| Formula | Symmetry | Theory | Bulk modulus [GPa] |
|---|---|---|---|
| tetragonal Ni3Pd5 | P4/mmm, tetragonal | r²SCAN | 188 |